Computed values

DFT (LDA) predicts that tetragonal Ni5PbGe (P4/mmm) has a unit cell volume (7 atoms) of 88.45 Å³.